Simulation summary

Pd₅Te₃ [No. 40] | r²SCAN+rVV10 | volume of the conventional unit cell (Z = 4) 653.1 Å³
UFeB₄ [No. 65] | r2SCAN | unit cell volume (24 atoms) 230.9 Å³